| formula | symmetry | system | functional | remark | result |
|---|---|---|---|---|---|
| Au₃Sn₂ | Fdd2, No. 43 | - | r2SCAN | - | hyperbolic bandwidth 0.00 eV; avg. Im ε_inter for λ from 800 to 2500 nm 83 |
| CrGaRu | I4mm, No. 107 | - | r2SCAN | - | electric field gradient (EFG) Vzz at chromium nuclei -1.13 ×10²¹ V/m²; asymmetry parameter of the electric field gradient at Cr 0.62; absolute value of the nuclear quadrupole coupling constant of chromium 4.10 MHz; highest NQR transition frequency for Cr 2.18 MHz; electric field gradient (EFG) Vzz at ruthenium nuclei 1.41 ×10²¹ V/m²; asymmetry parameter of the electric field gradient at Ru 0.46 |
| K3GdGe3O8(OH)2 | Pnma | - | r2SCAN | - | 300 K effective density of valence-band states NV 2.7e+20 cm⁻³; ΔE to next VB (same spin) 0.00 eV; energy separation between the spin-up and spin-down valence-band maxima 0.22 eV |
| amorphous Ti61Hf31Pb8 oxide | - | - | r2SCAN+rVV10 | a learned potential made the glass | minimum thermal conductivity κ_min at 300 K from the Cahill model 0.99 W m⁻¹ K⁻¹; high-temperature amorphous limit of thermal conductivity (Cahill–Pohl) 1.1 W m⁻¹ K⁻¹; longitudinal sound velocity 5.18 km s⁻¹; S-wave velocity 2.70 km s⁻¹ |
| nickel gallate | P4₁22, No. 91 | - | r2SCAN+U | - | stiffness coefficient c11 353 GPa; stiffness coefficient c12 120 GPa; stiffness coefficient c13 167 GPa; stiffness coefficient c33 299 GPa; stiffness coefficient c44 115 GPa; stiffness coefficient c66 68.2 GPa |
| 2H-CrS2 | P63/mmc | +3.6% shear strain between [11-20] and [0001] | LDA | - | lowest ω_opt(Γ) (< 0 if imaginary) 18.63 cm⁻¹ |
| KAl₂(PO₄)₂F·4H₂O | Pba2, No. 32 | - | r2SCAN and r2SCAN+rVV10 | - | ε(0) 5.6 |
| HfV₄Zr | Cm, No. 8 | in the ZrTaV₄ lattice | r2SCAN+SOC | - | average DOS within approximately ±0.4 eV of the Fermi level 1.614 states/eV per atom |
| TiIrGe | P-62c | Sb substituting for Ge, 1 in 12 | MACE-MPA-0 (machine-learned potential) | - | substitutional energy 0.47 eV |
| Cr₄O₉P₂ | P2₁/c, No. 14 | - | HSE06 | - | calculated bandgap 3.49 eV |
| Ag2Au3Sb | Cmmm | - | r2SCAN | - | average volume per atom 18.7 A^3/atom |
| ScAuSi | P63mc | - | r2SCAN | - | ratio of absorption cross-section to particle volume for a small sphere suspended in water at wavelengths of 400 to 700 nm 9.5 μm²/μm³; ratio of absorption cross-section to particle volume for a small sphere suspended in water at wavelengths of 700 to 1350 nm 2.5 μm²/μm³ |
| BaN₄Nb₂ | Cc, No. 9 | - | r2SCAN | - | electron band mass 1.80 m_e |
| NbRu₃Sc₂ | Cmmm, No. 65 | - | r2SCAN | - | compression modulus 184 GPa |
| C24H28B2N4Ni | P-1 | - | r2SCAN+rVV10 | - | average volume per atom 9.0 A^3/atom |
| Cu₃Zn | C2/m, No. 12 | V_Cu⁰ (site 3 of 3), cell size N_atoms = 32 | r2SCAN+D3(BJ)-ATM | - | average DOS within approximately ±0.4 eV of the Fermi level 0.264 states/eV per atom |